First-principles data

We ran GGA-PBEsol on GaInN2 in P3m1 and found that its unit cell volume is 54.28 Å³, its number of formula units Z is 1 and its volume per atom is 13.57 Å³.
We ran r²SCAN on GaHg2AgS4 in I-4 and found that its unit cell volume is 379.2 Å³ and its number of formula units Z is 2.
We ran r2SCAN+rVV10 on AuI2Br in P41212 and found that its cell volume is 541.4 Å³ and its number of atoms in the cell is 16.
We ran SevenNet-0 (machine-learned potential) on PbAuNd in P-3m1 and found that its conventional cell volume (Z = 2) is 170.3 Å³.
When Cr4CsO8 in I4/m is calculated with PBE+U, the volume of the conventional unit cell (Z = 2) is 309.7 Å³.
We ran r2SCAN+rVV10 on TiCeO4 in P4/nbm and found that its unit-cell volume is 143.8 Å³ and its number of formula units Z is 2.
When In2GaAlN4 in P3m1 is calculated with GGA-PBEsol, the unit cell volume is 105.2 Å³ and the number of formula units Z is 1.
When SnTiHf2Pb4O12 in Imm2 is calculated with MACE-MPA-0 (machine-learned potential), the volume of the conventional unit cell (40 atoms) is 566.9 Å³.
When Hf2CoCu in P4/mmm is calculated with r²SCAN, the unit cell volume (Z = 1) is 65.36 Å³.
When rock-salt SrO is calculated with rigid-ion Morse (force field), the cell volume V is 136.2 Å³ and the number of atoms in the cell is 8.
We ran SevenNet-l3i5 (machine-learned potential) on CoZr6Se2 in P-62m and found that its volume of the conventional unit cell (Z = 1) is 176.0 Å³.
When InAg2 in R3m is calculated with GGA-PBEsol, the volume of the unit cell (hexagonal axes) is 168.2 Å³, the number of formula units Z is 3 and the volume per atom is 18.69 Å³.
When Ga3Ir5 in Cmmm is calculated with r²SCAN, the cell volume is 225.6 Å³ and the number of formula units Z is 2.
We ran r2SCAN+rVV10 on ScTl2CsCl6 in R-3 and found that its unit cell volume (hexagonal axes) is 977.4 Å³ and its number of atoms in the cell is 30.
We ran LDA on NiSi2 in Fm-3m and found that its cell volume V is 154.0 Å³ and its number of formula units Z is 4.
We ran SevenNet-l3i5 (machine-learned potential) on cubic PbVO3 in Pm-3m and found that its conventional cell volume is 60.86 Å³ and its number of formula units Z is 1.